HSE06 with spin-orbit coupling gives trigonal SiBCP (P3m1, #156) a difference between the direct and fundamental band gaps (HSE06+SOC) of 1.99 eV and a HSE06 energy gap without minus with spin-orbit interaction of 0.02 eV. HSE06 with spin-orbit coupling gives trigonal InGeSe$_{3}$ (P-31m, #162) a difference between the direct and fundamental band gaps (HSE06+SOC) of 0.33 eV and a HSE06 energy gap without minus with spin-orbit interaction of 0.02 eV.